Calculated properties

Crystal; Symmetry; Case; Functional; Result; experiment
ilmenite-type MgSnO3; R-3; -; PBEsol; "lowest Γ-point phonon frequency excluding acoustic modes (imaginary reported as negative) 153.7 cm-1; orientation-averaged linear thermal expansion coefficient αL(300 K) 7.635 ×10⁻⁶ K⁻¹; overall Grueneisen parameter (T = 300 K) 1.242; CP(T = 300 K) 95.40 J/(mol K); entropy at 298.15 K 83.55 J/(mol K)"; -
LiYS2; R-3m; -; PBEsol; "lowest Γ-point phonon frequency excluding acoustic modes (imaginary reported as negative) 164.9 cm-1; orientation-averaged linear thermal expansion coefficient αL(300 K) 20.49 ×10⁻⁶ K⁻¹; basal-plane linear expansion coefficient α⊥ at room temperature 16.04 ×10⁻⁶ K⁻¹; c-axis coefficient of thermal expansion (CTE) at room temperature 29.41 ×10⁻⁶ K⁻¹; overall Grueneisen parameter (T = 300 K) 1.619; CP(T = 300 K) 94.40 J/(mol K)"; -
Ba1 Ga1 Ge1 H1; P3m1; -; PBEsol; "lowest Γ-point phonon frequency excluding acoustic modes (imaginary reported as negative) 104.7 cm-1; orientation-averaged linear thermal expansion coefficient αL(300 K) 13.42 ×10⁻⁶ K⁻¹; basal-plane linear expansion coefficient α⊥ at room temperature 10.76 ×10⁻⁶ K⁻¹; c-axis coefficient of thermal expansion (CTE) at room temperature 18.74 ×10⁻⁶ K⁻¹; overall Grueneisen parameter (T = 300 K) 1.206; CP(T = 300 K) 78.72 J/(mol K)"; -
Cd2 Hg1 Se3; I-4m2; -; PBEsol; "lowest Γ-point phonon frequency excluding acoustic modes (imaginary reported as negative) 26.87 cm-1; orientation-averaged linear thermal expansion coefficient αL(300 K) 3.774 ×10⁻⁶ K⁻¹; overall Grueneisen parameter (T = 300 K) 0.418; CP(T = 300 K) 145.02 J/(mol K); entropy at 298.15 K 272.28 J/(mol K)"; -
collapsed tetragonal Ca122 (CaFe2As2); -; -; PET-OMAD-S (machine-learned potential); "lowest Γ-point phonon frequency excluding acoustic modes (imaginary reported as negative) 152.5 cm-1; orientation-averaged linear thermal expansion coefficient αL(300 K) 14.18 ×10⁻⁶ K⁻¹; overall Grueneisen parameter (T = 300 K) 1.656; CP(T = 300 K) 116.05 J/(mol K); entropy at 298.15 K 141.45 J/(mol K)"; -
wurtzite zinc sulfide (ZnS); P63mc; P = 2.5 GPa; PET-OMAD-S (machine-learned potential); "lowest Γ-point phonon frequency excluding acoustic modes (imaginary reported as negative) 67.88 cm-1; orientation-averaged linear thermal expansion coefficient αL(300 K) 5.197 ×10⁻⁶ K⁻¹; basal-plane linear expansion coefficient α⊥ at room temperature 2.422 ×10⁻⁶ K⁻¹; c-axis coefficient of thermal expansion (CTE) at room temperature 10.75 ×10⁻⁶ K⁻¹; overall Grueneisen parameter (T = 300 K) 0.686; CP(T = 300 K) 44.72 J/(mol K)"; "ZnS (phase not stated) at ambient pressure: Grüneisen parameter 0.63 (298 K), heat capacity 11 cal/(mol K); ZnS (wurtzite 2H, P63mc) at ambient pressure: linear thermal expansion coefficient 6.2 10⁻⁶/K (298 K, average coefficient)"
K3As (potassium arsenide); P63/mmc; -; PET-OMAD-S (machine-learned potential); "lowest Γ-point phonon frequency excluding acoustic modes (imaginary reported as negative) 45.22 cm-1; orientation-averaged linear thermal expansion coefficient αL(300 K) 40.06 ×10⁻⁶ K⁻¹; basal-plane linear expansion coefficient α⊥ at room temperature 45.62 ×10⁻⁶ K⁻¹; c-axis coefficient of thermal expansion (CTE) at room temperature 28.93 ×10⁻⁶ K⁻¹; overall Grueneisen parameter (T = 300 K) 1.443; CP(T = 300 K) 103.16 J/(mol K)"; -
Sr2Si (distrontium silicide); Pnma; -; PET-OMAD-S (machine-learned potential); "lowest Γ-point phonon frequency excluding acoustic modes (imaginary reported as negative) 64.54 cm-1; orientation-averaged linear thermal expansion coefficient αL(300 K) 16.13 ×10⁻⁶ K⁻¹; overall Grueneisen parameter (T = 300 K) 1.111; CP(T = 300 K) 73.20 J/(mol K); entropy at 298.15 K 120.00 J/(mol K)"; -
InAl2P2As; P3m1; -; PET-OMAD-S (machine-learned potential); "lowest Γ-point phonon frequency excluding acoustic modes (imaginary reported as negative) 53.63 cm-1; orientation-averaged linear thermal expansion coefficient αL(300 K) 3.433 ×10⁻⁶ K⁻¹; basal-plane linear expansion coefficient α⊥ at room temperature 4.027 ×10⁻⁶ K⁻¹; c-axis coefficient of thermal expansion (CTE) at room temperature 2.244 ×10⁻⁶ K⁻¹; overall Grueneisen parameter (T = 300 K) 0.459; CP(T = 300 K) 131.88 J/(mol K)"; -
Ca1 Co2 Ge2; I4/mmm; -; PET-OMAD-S (machine-learned potential); "lowest Γ-point phonon frequency excluding acoustic modes (imaginary reported as negative) 142.6 cm-1; orientation-averaged linear thermal expansion coefficient αL(300 K) 11.41 ×10⁻⁶ K⁻¹; overall Grueneisen parameter (T = 300 K) 1.473; CP(T = 300 K) 116.15 J/(mol K); entropy at 298.15 K 143.00 J/(mol K)"; -
Au2 Sc1; I4/mmm; -; PET-OMAD-S (machine-learned potential); "lowest Γ-point phonon frequency excluding acoustic modes (imaginary reported as negative) 98.12 cm-1; orientation-averaged linear thermal expansion coefficient αL(300 K) 12.51 ×10⁻⁶ K⁻¹; basal-plane linear expansion coefficient α⊥ at room temperature 12.35 ×10⁻⁶ K⁻¹; c-axis coefficient of thermal expansion (CTE) at room temperature 12.83 ×10⁻⁶ K⁻¹; overall Grueneisen parameter (T = 300 K) 2.144; CP(T = 300 K) 73.68 J/(mol K)"; -
matlockite-type BaFI; P4/nmm; -; PBEsol; "lowest Γ-point phonon frequency excluding acoustic modes (imaginary reported as negative) 65.50 cm-1; orientation-averaged linear thermal expansion coefficient αL(300 K) 25.27 ×10⁻⁶ K⁻¹; overall Grueneisen parameter (T = 300 K) 1.714; CP(T = 300 K) 74.91 J/(mol K); entropy at 298.15 K 127.44 J/(mol K)"; -
Ag1 Al3; P4/mmm; -; PET-OMAD-S (machine-learned potential); "lowest Γ-point phonon frequency excluding acoustic modes (imaginary reported as negative) 79.46 cm-1; orientation-averaged linear thermal expansion coefficient αL(300 K) 19.97 ×10⁻⁶ K⁻¹; basal-plane linear expansion coefficient α⊥ at room temperature 22.00 ×10⁻⁶ K⁻¹; c-axis coefficient of thermal expansion (CTE) at room temperature 15.90 ×10⁻⁶ K⁻¹; overall Grueneisen parameter (T = 300 K) 2.264; CP(T = 300 K) 96.52 J/(mol K)"; -
C1 N3 Zr4; Pm-3m; -; PET-OMAD-S (machine-learned potential); "lowest Γ-point phonon frequency excluding acoustic modes (imaginary reported as negative) 198.0 cm-1; orientation-averaged linear thermal expansion coefficient αL(300 K) 6.323 ×10⁻⁶ K⁻¹; overall Grueneisen parameter (T = 300 K) 1.640; CP(T = 300 K) 156.40 J/(mol K); entropy at 298.15 K 145.84 J/(mol K)"; -
α-aluminum hydride (AlH3); -; P = 6 GPa; PBEsol; "lowest Γ-point phonon frequency excluding acoustic modes (imaginary reported as negative) 284.8 cm-1; orientation-averaged linear thermal expansion coefficient αL(300 K) 4.965 ×10⁻⁶ K⁻¹; basal-plane linear expansion coefficient α⊥ at room temperature 5.278 ×10⁻⁶ K⁻¹; c-axis coefficient of thermal expansion (CTE) at room temperature 4.338 ×10⁻⁶ K⁻¹; overall Grueneisen parameter (T = 300 K) 0.442; CP(T = 300 K) 37.528 J/(mol K)"; AlH3 (R-3c) at ambient pressure: heat capacity 40.2 J/(mol K) (single crystal, 298 K)
TaP; I41md; at 4 GPa; PET-OMAD-S (machine-learned potential); "lowest Γ-point phonon frequency excluding acoustic modes (imaginary reported as negative) 138.7 cm-1; orientation-averaged linear thermal expansion coefficient αL(300 K) 5.632 ×10⁻⁶ K⁻¹; overall Grueneisen parameter (T = 300 K) 1.555; CP(T = 300 K) 43.32 J/(mol K); entropy at 298.15 K 48.88 J/(mol K)"; -